DFT results

- Tl2MgSnTe4 (I-42m): r2SCAN+rVV10 magnetic moment 0.00 μB per formula unit
- Cs3CuO3 (Cmcm): r2SCAN+rVV10 magnetic moment 0.00 μB/formula unit